Computed values

PBEsol run on cubic Laves phase ZrZn2 finished: density = 7.63 g/cm³, states at Fermi level = 0.67 per eV per atom; vs observed: density 7.16 g/cm³ (cubic)